Simulation summary

Q: What does r2SCAN+rVV10 with HSE06 band edges give for a S vacancy (V_S) in Hg2CdS3 in Cc, no. 9 (4a site (0.37, 0.42, 0.12), most favorable growth conditions for the defect) (remark: further charges may be stable)?
A: The defect formation energy of the +2 charge state for E_F at the valence band edge is -0.31 eV and the defect formation energy of the 0 charge state for E_F at the valence band edge is 1.17 eV.

Task: estimate the DFT (r2SCAN) result for FeRh3Zn2 in P4/mmm, no. 123.
Answer: average Bader volume of Fe 10.0 Å^3, average Bader volume of Rh 16.3 Å^3 and average Bader volume of Zn 10.6 Å^3

Task: estimate the r2SCAN+rVV10 result for a (100)-oriented surface of LaBiIn2Se4 in P2/m, no. 10 (half a plane of BiIn termination above Se).
Answer: azimuthally averaged tensile surface stress 0.1 N/m

Q: What does DFT (r2SCAN) give for BaMgIrGa2 in P4/mmm, no. 123?
A: The Mg quadrupolar coupling magnitude is 25.6 MHz, the highest ν_NQR(Mg) is 7.67 MHz, the electric field gradient V_zz at Ga is -21.5 ×10²¹ V/m², the Ga quadrupolar asymmetry parameter η_Q is 0.35, the Ga quadrupolar coupling magnitude is 89.1 MHz and the highest ν_NQR(Ga) is 45.4 MHz.

Q: What does DFT (r2SCAN) give for YZnIn in P-6m2, no. 187?
A: The PDOS(E_F) of yttrium 4d orbitals per eV per atom of Y is 1.09, the PDOS(E_F) of zinc 3d orbitals per eV per atom of Zn is 0.014, the PDOS(E_F) of indium 5s orbitals per eV per atom of In is 0.009 and the PDOS(E_F) of indium 5p orbitals per eV per atom of In is 0.27.

Q: What does r2SCAN+rVV10 give for P-4m2 AlInP2(001) [zincblende (100)] on P4/nmm ThOSe(001)?
A: The work of separation W_sep is 0.79 J m⁻², the minimum atom–atom distance between film and substrate is 2.84 Å and the interfacial dipole energy is -0.37 eV.

Task: estimate the hybrid DFT (HSE06) result for HfZr3CN3 in P3m1, no. 156.
Answer: calculated bandgap 0.00 eV

Task: estimate the hybrid DFT (HSE06) result for Nb on Ga's site in beta-Ga2O3 in C2/m (site 4i at 0.34 0 0.19) (remark: further charges may be stable).
Answer: ZPL energy for hole capture by the +1 charge state 2.82 eV, reorganisation energy λ for hole capture by a centre of charge +1 1.02 eV, mean phonon energy E_ph for capture of a hole by the +1 charge state 75 meV, HR factor S, lower limit (h⁺ capture, charge state +1) 13.6, classical hole capture barrier (q = +1) 0.79 eV and PL peak position for radiative hole capture by the +1 charge state 1.80 eV

Q: What does DD-r2SCANH give for Cs2SiClBr5 in I4mm?
A: The calculated bandgap is 4.82 eV.

Task: estimate the r2SCAN+rVV10 with HSE06 band edges result for Ra-site K (K_Ra) in Ra2SrSe3 in P-3m1, no. 164 (optimal growth conditions for forming the defect) (remark: further charges may be stable).
Answer: midgap formation energy -0.14 eV

Task: estimate the r2SCAN+D3(BJ) result for an ultrathin sheet of Nb3TeI7 in P3m1, no. 156 (2-layer).
Answer: energy of cleavage 0.33 J m⁻²

Task: estimate the r2SCAN+U result for Rb2CrF5 in Pnma, no. 62 (T/K = 300).
Answer: median velocity of phonons carrying heat along the best-conducting direction 1.5 km/s and median relaxation time of heat-carrying phonons along the highest-κ direction 2.4 ps

Task: estimate the DFT (r2SCAN) result for a neutral Al antisite on the Ga site (Al_Ga) in Sc2GaAl2N5 in R-3m, no. 166 (40-atom host supercell).
Answer: average outward breathing displacement of the defect's nearest neighbours -0.037 Å and largest atomic shift in the host crystal 0.037 Å

Q: What does r2SCAN with HSE06 band edges give for a Mg vacancy (V_Mg) in ordered Mg0.25Zn0.75Se in P-43m, no. 215 (optimal growth conditions for forming the defect) (remark: further charges may be stable)?
A: The defect formation energy of the +4 charge state for E_F at the valence band edge is 1.80 eV, the defect formation energy of the +3 charge state for E_F at the valence band edge is 1.22 eV, the defect formation energy of the +2 charge state for E_F at the valence band edge is 1.21 eV, the defect formation energy of the 0 charge state for E_F at the valence band edge is 2.25 eV, the defect formation energy of the -1 charge state for E_F at the valence band edge is 2.67 eV and the defect formation energy of the -2 charge state for E_F at the valence band edge is 3.94 eV.

Task: estimate the DD-r2SCANH result for Cs2UO4 in Cmmm, no. 65.
Answer: calculated lowest direct band-gap energy E_dir 6.016 eV

Q: What does DFT (r2SCAN) give for Ba5(PO4)3Cl in P63/m, no. 176?
A: The energy above hull (E_hull) is 0.0 meV atom⁻¹, the cohesive energy (E_coh) is 5.81 eV per atom and the theoretical density is 4.75 g/cm3.
In experiments on Ba5(PO4)3Cl (P63/m), the density is 4.83 g/cm³ (alforsite, apatite type).